Computed values

compound	space group	functional	cell volume V (20 atoms) [Å³]	volume per atom [Å³]
Na$_4$OsO$_5$	I4, tetragonal	DFT-r2SCAN	241.4	12.07